First-principles data

According to r2SCAN+rVV10, C9H21Bi in Pc has a bulk elastic modulus of 9 GPa.
According to r²SCAN, Y2IrO6 in P21/c has a bulk elastic modulus of 68 GPa.
At the GGA-PBEsol level, Ba2PtGa intermetallic in #160 shows a bulk elastic modulus of 18 GPa.
At the r²SCAN level, ZrCoNiIn intermetallic in #216 shows a bulk elastic modulus of 146 GPa.
According to r²SCAN, W2N in P63/mmc has a bulk elastic modulus of 375 GPa.
At the r²SCAN level, Ti2CrB6 in P6/mmm shows a bulk elastic modulus of 245 GPa.
According to r2SCAN+rVV10, Mg3O12Si4 in #2 has a bulk elastic modulus of 63 GPa.
At the r²SCAN level, yttrium iridium phosphide (YIr2P) in #141 shows a bulk elastic modulus of 199 GPa.
At the r2SCAN+rVV10 level, Ba4TiP4 in P-43n shows a bulk elastic modulus of 45 GPa.
According to r²SCAN, Pd2Ag3Au2 intermetallic in #12 has a bulk elastic modulus of 139 GPa.
According to r²SCAN, Ba3Ag3In8 intermetallic in #71 has a bulk elastic modulus of 42 GPa.
According to r2SCAN+U, magnesium molybdenum oxide (Mg4Mo3O12) in #62 has a bulk elastic modulus of 99 GPa.